DFT results

When LiScO2 (space group I41/amd) is calculated with DFT (r2SCAN), the volumetric mass density is 3.44 g cm⁻³, the energy above the convex hull of competing phases is -68 meV per atom and the cohesive energy is 6.06 eV atom⁻¹.

We ran hybrid DFT (HSE06) on La3NBr6 (space group No. 61) and found that its calculated band gap is 4.30 eV.

When SrPt4B (space group No. 191) is calculated with DFT (r2SCAN), the ħω_p (intraband, unscreened) is 4.10 eV, the lowest unscreened intraband plasma energy over electric-field directions is 3.48 eV, the lowest plasmon energy is 22.28 eV, the localised surface plasmon Q factor (−ε_1/ε_2) for 633 nm light is 0.09, the solar energy absorption of an opaque layer is 41 % and the T_vis of a 10 nm film is 25 %.

When a neutral S-site vacancy in Y6As3TeS2 (space group No. 12) (pure-element reservoirs, 36-atom supercell) is calculated with SOGGA (remark: doubtful: it includes the strain energy of another functional's geometry), the E_f is 4.44 eV.

When Zr2RhGa (space group No. 11) is calculated with DFT (r2SCAN), the N_4d(E_F) of Zr in states/(eV·Zr atom) is 1.08, the N_4d(E_F) of Rh in states/(eV·Rh atom) is 0.43, the N_4s(E_F) of Ga in states/(eV·Ga atom) is 0.031 and the N_4p(E_F) of Ga in states/(eV·Ga atom) is 0.42.

When ordered Cd0.75Zn0.25O (space group No. 65) is calculated with r2SCAN with spin–orbit coupling (remark: The undoped crystal's own electrons and holes change the coefficient by 10 μV/K or more up to 10¹⁹ per cm³ at 300 K, up to 10²⁰ at 600 K and up to 10²⁰ at 900 K, and the second set's often at heavier doping and lower temperature too. Those values, of which some even have their sign reversed, hang on the gap, and on giving electrons and holes the same relaxation time. r2SCAN usually makes a gap too narrow. HSE06 gives these bands a gap of 0.92 eV), the intrinsic a-axis thermopower at room temperature is -156 uV/K, the intrinsic a-axis thermopower at 600 K is -80 uV/K, the intrinsic a-axis thermopower at 900 K is -54 uV/K, the intrinsic Seebeck coefficient along the b axis at room temperature is -12 uV/K, the intrinsic Seebeck coefficient along the b axis at 600 K is 1 uV/K and the intrinsic Seebeck coefficient along the b axis at 900 K is -1 uV/K.

When C14H12CoN8 (space group No. 2) is calculated with r2SCAN+rVV10, the m*_DOS (electrons) is 5.0 mₑ, the effective density of states in the conduction band at room temperature is 2.8e+20 cm⁻³, the energy offset of the next same-spin conduction band is 0.06 eV, the energy separation to the opposite-spin conduction band minimum is 0.47 eV, the valence-band hole effective mass is 18 mₑ and the density of states effective mass of holes is 7.0 mₑ.

We ran DFT (r2SCAN) on Zr3Ir2PtZn3 (space group No. 189) and found that its L* value is 77, its a* value is -6, its CIELAB b* (+ yellow, − blue) is 1 and its CIELAB chroma is 6.

When Th3Si2 (space group No. 127) is calculated with DFT (r2SCAN), the B_0 is 92 GPa.

When Hf2NbAl (space group No. 123) is calculated with DFT (r2SCAN), the volume is 19.3 Å³ per atom.

When CsTlUBr6 (space group No. 163) is calculated with r2SCAN+U, the magnetic polarization J is 0.056 T.

We ran DFT (PBEsol) on substitutional Pb on the Ag site in AgCu2MnSe4 (space group No. 121) (1/4 substitution) and found that its density of states within about 0.4 eV of the Fermi energy is 0.484 states/eV per atom, its degree of spin polarisation around E_F is 49.09 %, its total magnetic moment per cell is 9.652 μB and its maximum atom-resolved spin moment is 3.006 μB.

We ran DFT (r2SCAN) on the Hf24CrSi15 (110) surface (space group No. 44) and found that its surface energy per unit area is 2.19 J/m2.

We ran DFT (r2SCAN) on Ge2Si (space group No. 189) and found that its volume is 17.9 Å³ per atom.

When double perovskite La2MgPtO6 is calculated with GW (G0W0 from r2SCAN), the calculated band gap is 4.21 eV.

We ran r2SCAN+rVV10 on K3Pd3As2 (space group No. 166) and found that its average partial charge on potassium by Bader partitioning is 0.75 e, its average partial charge on palladium by Bader partitioning is -0.31 e and its average partial charge on arsenic by Bader partitioning is -0.66 e.

When VMo4Al (space group No. 12) is calculated with DFT (r2SCAN), the nearest-neighbour spacing d(Mo–Mo) is 2.65 angstrom, the distance between the nearest vanadium and molybdenum atoms is 2.66 angstrom and the distance between the nearest molybdenum and aluminum atoms is 2.72 angstrom.

When LaAg4Al2 (space group No. 139) is calculated with DFT (r2SCAN), the occupation n_5d per La atom is 2.4, the occupied La 5d band center relative to the Fermi level is -2.56 eV, the occupation n_4f per La atom is 0.2, the occupied La 4f band center relative to the Fermi level is -2.57 eV, the occupation n_4d per Ag atom is 9.7 and the occupied Ag 4d band center relative to the Fermi level is -5.39 eV.

When LaCrO4 (space group I41/a) is calculated with hybrid DFT (HSE06), the formation energy from the elements is -2.56 eV atom⁻¹.

When CoSnGe (space group No. 4) is calculated with DFT (r2SCAN), the formation energy from the elements is 0.02 eV atom⁻¹.

We ran DFT (r2SCAN) on RuZn (space group No. 129) and found that its ⟨ε_2^inter⟩ (800–2500 nm) is 23.

We ran r2SCAN+rVV10 on GaGeAsSe (space group No. 160) and found that its formation energy from the elements is -0.28 eV atom⁻¹.

When TlSe-type In0.5Ga0.5Se (space group No. 140) is calculated with DFT (r2SCAN), the formation energy from the elements is -0.59 eV atom⁻¹.

We ran HSE06 with spin–orbit coupling on hole transport in potassium hexafluoroniobate (space group No. 132) (remark: The holes are so heavy that they may hop rather than move in bands, which the calculation assumes) and found that its (PF/τ)_max (300 K) is 7.6 ×10¹⁰ W/(m K² s).

We ran DFT (r2SCAN) on Ca2RhAuN (space group No. 123) (remark: metallic, and in good metals electrons carry most of the heat) and found that its electronic thermal conductivity κ_e at room temperature estimated using the Wiedemann-Franz law is 100 W/m·K, its Pugh's ratio B/G is 1.92, its longitudinal elastic wave velocity (v_l) is 4.64 km/s, its transverse sound velocity is 2.57 km/s, its Debye-averaged speed of sound is 2.86 km/s, its Debye temp. is 320 K and its lower limit of lattice thermal conductivity is 0.77 W/m·K.

When SrIrP (space group No. 198) is calculated with r2SCAN with spin–orbit coupling (remark: The undoped crystal's own electrons and holes change the coefficient by 10 μV/K or more up to 10²¹ per cm³ at 300 K, up to 10²¹ at 600 K and up to 10²¹ at 900 K, and the second set's often at heavier doping and lower temperature too. Those values hang on the overlap, and on giving electrons and holes the same relaxation time. r2SCAN can close a real gap. HSE06 gives these bands no gap), the intrinsic Seebeck coefficient at room temperature is 3 uV/K, the intrinsic Seebeck coefficient at 600 K is 6 uV/K and the intrinsic Seebeck coefficient at 900 K is 9 uV/K.

When FeB-type hafnium monoboride (space group No. 62) is calculated with DFT (r2SCAN), the imaginary part of the dielectric constant due to interband transitions at 3 eV is 11 and the imaginary part of the dielectric constant due to interband transitions at 5 eV is 8.9.

When W3Mo4 (space group No. 139) is calculated with DFT (r2SCAN), the absorption cross section per unit volume of a small sphere in water from 400 to 700 nm is 9.3 μm²/μm³ and the absorption cross section per unit volume of a small sphere in water from 700 to 1350 nm is 5.0 μm²/μm³.

When In3Ga2 (space group P4/mbm) is calculated with DFT (r2SCAN), the ρ × λ (worst axis) is 10.9 ×10⁻¹⁶ Ω m².

We ran DFT (r2SCAN) on NbCo4Al (space group No. 216) (+1.5% [001] uniaxial strain, lateral dimensions fixed) and found that its lowest q = 0 optical phonon frequency ν_opt (minus sign if imaginary) is 26.04 cm-1.

We ran DFT (r2SCAN) on MgGaRhO4 (space group P4122) (at 600 K) and found that its third- to second-order force ratio F_3/F_2 in percent at classical thermal displacements is 20, its 100 × τ_4ph⁻¹/τ_total⁻¹ for heat-carrying modes is 5 and its off-diagonal contribution to lattice thermal conductivity in percent is 5.

When Li5S2Cl (space group No. 14) is calculated with hybrid DFT (HSE06), the calculated lowest direct bandgap is 4.89 eV and the calculated electronic band gap E_g with SOC included is 4.75 eV.